Crystal & Space group & Functional & Formation energy per atom [eV atom⁻¹] \\
\hline
CaPt4Ga6 & P-6m2 & r2SCAN meta-GGA & -0.76 \\